Calculated properties

Mn2ZnN (Cmcm) by r²SCAN, harmonic → lattice vibrational entropy (r2SCAN, T = 298 K) 102.4 J/(mol K), largest vibrational wavenumber at the Brillouin-zone centre (r2SCAN, LO shift omitted) 559 cm^-1, r²SCAN minimum phonon frequency (negative if imaginary, otherwise set to 0) 0 cm^-1, lowest zone-centre optical mode frequency calculated with r2SCAN (negative if imaginary) 58 cm^-1, ⟨ωph⟩ (r2SCAN) 258 cm^-1, r2SCAN ZPE 48.0 meV/atom
Cu2MnGeTe2S2 (C2) by r2SCAN → phonon entropy at 50 K 41.6 J/(mol K), phonon entropy at 100 K 110.4 J/(mol K), phonon entropy at 200 K 216.8 J/(mol K), phonon entropy at 298 K 288.8 J/(mol K), phonon entropy at 600 K 424.0 J/(mol K), phonon entropy at 1000 K 524.8 J/(mol K)
Sc2MnZn16 (R3m) by r2SCAN → ΔE_hull 14 meV/atom, cohesive energy Ec 2.03 eV atom⁻¹, density of states at the Fermi level 0.30 per eV per atom, band-structure Sommerfeld coefficient γ_band 13.3 mJ/(mol K²), crystallographic density Dx 6.95 g/cc
MgLa2Co2 (Cmmm), +2.4% uniaxial strain along [001], other dimensions held by PBEsol+DMFT → γel 21.400 mJ/(mol K²)
Tl(NH3)2Cl (C2/c) by r²SCAN+rVV10 → phonon entropy at 50 K 44 J/(mol K), phonon entropy at 100 K 91 J/(mol K), phonon entropy at 200 K 162 J/(mol K), phonon entropy at 298 K 213 J/(mol K), phonon entropy at 600 K 318 J/(mol K), phonon entropy at 1000 K 409 J/(mol K)
spinel ZnFeCrO4 (Imma) by r²SCAN+U → isochoric molar heat capacity at 50 K 12.6 J/(mol K), isochoric molar heat capacity at 100 K 43.4 J/(mol K), isochoric molar heat capacity at 200 K 100.1 J/(mol K), isochoric molar heat capacity at 298 K 130.9 J/(mol K), isochoric molar heat capacity at 600 K 161.7 J/(mol K), isochoric molar heat capacity at 1000 K 169.4 J/(mol K)
melt-quenched amorphous W64Ni36 by r2SCAN (remark: a learned potential made the glass; some cells are partly ordered) → lattice vibrational entropy at 300 K 4.26 k_B per atom, ZPE 29.4 meV/atom
Ni4RhGa5 (P4/mmm) by r2SCAN → ΔE_hull 43 meV/atom, cohesive energy Ec 4.25 eV atom⁻¹, density of states at the Fermi level 0.39 per eV per atom, band-structure Sommerfeld coefficient γ_band 9.1 mJ/(mol K²), crystallographic density Dx 9.30 g/cc
AgRu (P4/mmm) by PBEsol+DMFT → γel 9.194 mJ/(mol K²)
CrRhTaO6 (P42nm) by r²SCAN+U → ΔE_hull 38 meV/atom, density of states at the Fermi level 0.09 per eV per atom, band-structure Sommerfeld coefficient γ_band 1.80 mJ/(mol K²), crystallographic density Dx 7.46 g/cc, energy of formation including the spin-orbit interaction -2.230 eV atom⁻¹
La3CoGe2 (Pnma) by r2SCAN → ΔE_hull 62 meV/atom, cohesive energy Ec 4.75 eV atom⁻¹, density of states at the Fermi level 0.42 per eV per atom, band-structure Sommerfeld coefficient γ_band 5.94 mJ/(mol K²), crystallographic density Dx 6.55 g/cc
La4ScGa5 (P4/mmm) by r2SCAN → ΔE_hull 76 meV/atom, cohesive energy Ec 4.01 eV atom⁻¹, density of states at the Fermi level 0.45 per eV per atom, band-structure Sommerfeld coefficient γ_band 10.6 mJ/(mol K²), crystallographic density Dx 6.29 g/cc
Sc8Fe3RuPd4 (I4/mmm) by PBEsol+DMFT → γel 12.37 mJ/(mol K²)
CaYbCu2Sb2 (P-3m1) by r2SCAN → ΔE_hull 0.0 meV/atom, cohesive energy Ec 3.62 eV atom⁻¹, density of states at the Fermi level 0.22 per eV per atom, band-structure Sommerfeld coefficient γ_band 3.06 mJ/(mol K²), crystallographic density Dx 7.06 g/cc, energy of formation including the spin-orbit interaction -0.778 eV atom⁻¹
CoVO4 (Cmcm) by r²SCAN+U → phonon entropy at 50 K 2.4 J/(mol K), phonon entropy at 100 K 13.8 J/(mol K), phonon entropy at 200 K 49.8 J/(mol K), phonon entropy at 298 K 85.2 J/(mol K), phonon entropy at 600 K 168.6 J/(mol K), phonon entropy at 1000 K 240.0 J/(mol K)
NbWSiC3 (Cm) by PBEsol+DMFT → γel 6.258 mJ/(mol K²)
ScV3O9 (C2/c) by r2SCAN → isochoric molar heat capacity at 50 K 48 J/(mol K), isochoric molar heat capacity at 100 K 109 J/(mol K), isochoric molar heat capacity at 200 K 190 J/(mol K), isochoric molar heat capacity at 298 K 234 J/(mol K), isochoric molar heat capacity at 600 K 291 J/(mol K), isochoric molar heat capacity at 1000 K 311 J/(mol K)
TcO2F (Imma) by r2SCAN → ΔE_hull 0.0 meV/atom, cohesive energy Ec 5.03 eV atom⁻¹, density of states at the Fermi level 0.44 per eV per atom, band-structure Sommerfeld coefficient γ_band 4.12 mJ/(mol K²), crystallographic density Dx 4.49 g/cc
SrMg2P2 (P-3m1) by r2SCAN → lowest Γ-point phonon frequency excluding acoustic modes (imaginary reported as negative) 129.8 cm^-1, average linear thermal expansion coefficient at 300 K 11.47 ppm/K, linear thermal expansion coefficient perpendicular to the c axis at 300 K 10.28 ppm/K, c-axis coefficient of thermal expansion (CTE) at 300 K 13.86 ppm/K, mode-averaged Grüneisen parameter at T = 300 K 1.253, molar heat capacity at constant pressure and 300 K 113.95 J/(mol K)
Sc4FePt3 (P4/mmm) by r2SCAN → ΔE_hull 78 meV/atom, cohesive energy Ec 5.70 eV atom⁻¹, density of states at the Fermi level 0.68 per eV per atom, band-structure Sommerfeld coefficient γ_band 12.88 mJ/(mol K²), crystallographic density Dx 9.80 g/cc, energy of formation including the spin-orbit interaction -0.957 eV atom⁻¹
Ta13W3 (Amm2) by r2SCAN → ΔE_hull 23 meV/atom, cohesive energy Ec 7.99 eV atom⁻¹, density of states at the Fermi level 1.05 per eV per atom, band-structure Sommerfeld coefficient γ_band 39.7 mJ/(mol K²), crystallographic density Dx 17.13 g/cc, energy of formation including the spin-orbit interaction -0.026 eV atom⁻¹
Ca3Mg2Ni13 (R-3m) by r2SCAN → ΔE_hull 19 meV/atom, cohesive energy Ec 4.01 eV atom⁻¹, density of states at the Fermi level 0.71 per eV per atom, band-structure Sommerfeld coefficient γ_band 30.2 mJ/(mol K²), crystallographic density Dx 6.25 g/cc
NH4ZnBP2O8 (P-1) by r2SCAN → phonon entropy at 50 K 17 J/(mol K), phonon entropy at 100 K 58 J/(mol K), phonon entropy at 200 K 143 J/(mol K), phonon entropy at 298 K 221 J/(mol K), phonon entropy at 600 K 408 J/(mol K), phonon entropy at 1000 K 581 J/(mol K)
Ni4Sn (Imma) by r2SCAN → ΔE_hull 73 meV/atom, cohesive energy Ec 4.41 eV atom⁻¹, density of states at the Fermi level 0.85 per eV per atom, band-structure Sommerfeld coefficient γ_band 10.05 mJ/(mol K²), crystallographic density Dx 9.56 g/cc, energy of formation including the spin-orbit interaction -0.034 eV atom⁻¹